r2SCAN with HSE06 band edges gives a Pd<sub>i</sub> center in β-Si<sub>3</sub>N<sub>4</sub> a transition level above valence band (-1/-2) of 5.13 eV and a transition level below conduction band (-1/-2) of 0.63 eV.
DD-RSH-CAM predicts that a V<sub>H</sub> center in CaB<sub>12</sub>H<sub>12</sub> [C2/c] (8f lattice site located at 0.23, 0.46, 0.4) (remark: further charges may be stable) has a transition level above valence band (+1/0) of 3.42 eV, a transition level below conduction band (+1/0) of 4.56 eV, a transition level above valence band (0/-1) of 5.87 eV and a transition level below conduction band (0/-1) of 2.11 eV.